DFT results

We ran a dielectric-dependent hybrid with spin–orbit coupling on the KTaO3–CaxPb1−xHfO3 (x = 0.5) heterointerface, (001) orientation, at the in-plane lattice constant of KTaO3 and found that its hole barrier from the first layer into the second is -1.149 eV, its calculated first layer's gap is 3.775 eV and its calculated second layer's gap is 4.327 eV.
When the Ba0.5Sr0.5Zr0.5Hf0.5O3–LaScO3 heterointerface, (001) orientation, at the in-plane lattice constant of LaScO3 is calculated with a dielectric-dependent hybrid with spin–orbit coupling, the hole barrier from the first layer into the second is -0.476 eV, the calculated first layer's gap is 5.793 eV and the calculated second layer's gap is 6.168 eV.
When the β-AlInxGa1−xO3 (x = 0.25)–β-Al0.25In0.25Ga1.5O3 heterointerface, (−201) orientation, at the in-plane lattice constant of β-Ga2O3 is calculated with a dielectric-dependent hybrid with spin–orbit coupling (remark: this method failed a lab check: barrier for holes), the hole barrier from the first layer into the second is -0.193 eV.
When the AlAs1−xSbx (x = 0.5625)–MgSe1−xTex (x = 0.125) heterointerface, (110) orientation, at the in-plane lattice constant of InP is calculated with HSE06 with spin–orbit coupling, the hole barrier from the first layer into the second is 1.745 eV, the calculated first layer's gap is 1.399 eV and the calculated second layer's gap is 3.084 eV.
When the InxAl1−xP (x = 0.6875)–Zn0.8125Mg0.1875S0.1875Se0.8125 heterointerface, (110) orientation, at the in-plane lattice constant of Ge is calculated with HSE06 with spin–orbit coupling, the hole barrier from the first layer into the second is 0.698 eV, the calculated first layer's gap is 2.00 eV and the calculated second layer's gap is 2.61 eV.
When the Ge–Al0.0625Ga0.9375P0.6875Sb0.3125 heterointerface, (110) orientation, at the in-plane lattice constant of GaAs is calculated with HSE06 with spin–orbit coupling, the hole barrier from the first layer into the second is 0.445 eV, the calculated first layer's gap is 0.711 eV and the calculated second layer's gap is 1.48 eV.
We ran HSE06 with spin–orbit coupling on the Hg0.3125Zn0.4375Cd0.25S–GaAs heterointerface, (110) orientation, at the in-plane lattice constant of GaAs and found that its hole barrier from the first layer into the second is -1.17 eV, its calculated first layer's gap is 1.83 eV and its calculated second layer's gap is 1.30 eV.
We ran a dielectric-dependent hybrid with spin–orbit coupling on the KTaxNb1−xO3 (x = 0.25)–LaAlxSc1−xO3 (x = 0.25) heterointerface, (001) orientation, at the in-plane lattice constant of SrTiO3 and found that its hole barrier from the first layer into the second is -0.122 eV, its calculated first layer's gap is 3.118 eV and its calculated second layer's gap is 6.288 eV.